Computed values

| formula | space group | theory | result |
|---|---|---|---|
| SrAlSi | #187 | GGA-PBEsol | unit cell volume (Z = 1) 72.33 Å³; volume per atom 24.11 Å³ |
| CsAgS | #63 | r2SCAN+rVV10 | unit cell volume (Z = 4) 384.7 Å³; volume per atom 32.06 Å³ |